1. L12 ZrPt3 (space group Pm-3m), -1.5% biaxial strain in the (001) plane: EAM (force field) lowest optical phonon at the zone centre (negative if imaginary) 63.21 cm⁻¹
2. Ba-Ag-Al-Ga compound Ba$_{2}$Ag$_{6}$AlGa$_{3}$ (space group P$\bar{6}$m2): PET-OMat-S (machine-learned potential) lowest optical phonon at the zone centre (negative if imaginary) 55.81 cm⁻¹
3. titanium platinum tin silicide (Ti$_{4}$Pt$_{4}$SnSi$_{3}$) (space group I$\bar{4}$2m): DFT (PBEsol) lowest optical phonon at the zone centre (negative if imaginary) 105.8 cm⁻¹
4. Hg3ZnSe2Te2 (space group R3m): DFT (r2SCAN) lowest optical phonon at the zone centre (negative if imaginary) 18.51 cm⁻¹
5. Ge$_{5}$Sn$_{3}$ (space group R3m): GFN1-xTB (tight binding) lowest optical phonon at the zone centre (negative if imaginary) 28.51 cm⁻¹
6. strontium bismuth oxide (Sr$_{2}$Bi$_{2}$O$_{7}$) (space group Imma), +1% biaxial strain in the (010) plane: MACE-MPA-0 (machine-learned potential) lowest optical phonon at the zone centre (negative if imaginary) 39.17 cm⁻¹
7. Sr-Bi compound Sr$_{2}$Bi$_{3}$ (space group Immm), on the lattice of Ba2Bi3: PET-OMat-S (machine-learned potential) lowest optical phonon at the zone centre (negative if imaginary) 41.93 cm⁻¹
8. strontium bismuth zirconium oxide (SrBi$_{2}$ZrO$_{6}$) (space group R3), at 6 GPa: DFT (r2SCAN) lowest optical phonon at the zone centre (negative if imaginary) 89.77 cm⁻¹, mean electronic relative permittivity 5.346, long-wavelength refractive index (mean over directions) 2.312, birefringence (extraordinary less ordinary index) -0.096
9. BaCuPF (space group P4/nmm), on the lattice of BaMnPF: hybrid DFT (HSE06) lowest optical phonon at the zone centre (negative if imaginary) 55.65 cm⁻¹
10. Ta-Ru-Ir-Co compound TaRuIrCo (space group Pmmm): PET-OMat-S (machine-learned potential) lowest optical phonon at the zone centre (negative if imaginary) 115.9 cm⁻¹
11. indium mercury bismuth antimonide (InHgBi$_{2}$Sb$_{2}$) (space group Pm): PET-OMat-S (machine-learned potential) lowest optical phonon at the zone centre (negative if imaginary) 29.91 cm⁻¹
12. Sr-Ir-Cd compound Sr$_{2}$IrCd (space group Cm), +2.25% biaxial strain in the (001) plane, other dimensions held: hybrid DFT (HSE06) lowest optical phonon at the zone centre (negative if imaginary) 73.83 cm⁻¹
13. scandium gallium aluminum nitride (ScGaAl$_{2}$N$_{4}$) (space group Cm): DFT (PBEsol) lowest optical phonon at the zone centre (negative if imaginary) 171.5 cm⁻¹, mean electronic relative permittivity 5.583, long-wavelength refractive index (mean over directions) 2.363
14. NbMo5PtCu (space group Pmm2): DFT (PBEsol) lowest optical phonon at the zone centre (negative if imaginary) 79.20 cm⁻¹
15. cubic perovskite barium zirconate: r²SCAN+D3(BJ)-ATM lowest optical phonon at the zone centre (negative if imaginary) 107.0 cm⁻¹, mean electronic relative permittivity 4.484, long-wavelength refractive index (mean over directions) 2.118, birefringence (extraordinary less ordinary index) 0.000 [measured: electronic permittivity 4]
16. MgNi2Al (space group P4/mmm), +2.25% uniaxial strain along [110], other dimensions held: DFT (PBEsol) lowest optical phonon at the zone centre (negative if imaginary) 160.1 cm⁻¹
17. GeSiO4 (space group Cmmm): DFT (r2SCAN) lowest optical phonon at the zone centre (negative if imaginary) 196.1 cm⁻¹, mean lattice thermal conductivity at 300 K 55.05 W/(m K), mean lattice thermal conductivity at 300 K with a single isotope of each element 57.80 W/(m K)
18. rubidium lithium bromide (RbLiBr$_{2}$) (space group Immm), at 4.5 GPa: DFT (PBEsol) lowest optical phonon at the zone centre (negative if imaginary) 49.25 cm⁻¹, mean electronic relative permittivity 3.111, long-wavelength refractive index (mean over directions) 1.764
19. lead zinc tin telluride (Pb$_{3}$ZnSn$_{2}$Te$_{6}$) (space group Amm2), on the lattice of Pb3CdSn2Te6: DFT (r2SCAN) lowest optical phonon at the zone centre (negative if imaginary) -100.3 cm⁻¹
20. Ti-Ta-W compound TiTa$_{2}$W$_{5}$ (space group I4/mmm): PET-OMat-S (machine-learned potential) lowest optical phonon at the zone centre (negative if imaginary) 125.3 cm⁻¹
21. Nb-Ru-Co compound NbRuCo$_{2}$ (space group P4/mmm): DFT (PBEsol) lowest optical phonon at the zone centre (negative if imaginary) 163.0 cm⁻¹
22. Sc-Hf-Ir compound Sc$_{2}$HfIr$_{2}$ (space group P$\bar{3}$m1): DFT (r2SCAN) lowest optical phonon at the zone centre (negative if imaginary) 122.2 cm⁻¹
23. yttrium scandium antimonide (YScSb) (space group P4/nmm): HSEsol lowest optical phonon at the zone centre (negative if imaginary) 88.81 cm⁻¹
24. InAl3As4 (space group P-43m), +1.6% uniaxial strain along [001]: DFT (r2SCAN) lowest optical phonon at the zone centre (negative if imaginary) 76.05 cm⁻¹, mean lattice thermal conductivity at 300 K 30.67 W/(m K), lattice thermal conductivity across the c axis at 300 K 30.45 W/(m K), lattice thermal conductivity along the c axis at 300 K 31.12 W/(m K), mean lattice thermal conductivity at 300 K with a single isotope of each element 30.76 W/(m K)